Calculated properties

Calculations on RbYCuSe3 in P21/m with r²SCAN+rVV10 yield a per-atom electron population of the occupied Rb(4p) states of 6.0, an E_F-referenced center of mass of the occupied Rb 4p partial DOS of -10.43 eV, a per-atom electron population of the occupied Y(4d) states of 1.8, a per-atom electron population of the occupied Cu(3d) states of 9.6, an E_F-referenced center of mass of the occupied Cu 3d partial DOS of -2.44 eV and a per-atom electron population of the occupied Se(4p) states of 4.8.